Calculated properties

Formula; Space group; Method; Theoretical band gap [eV]
TiMo5; Cmmm; HISS; 0.00
C14H14BrNO; P-1; hybrid DFT (HSE06); 2.73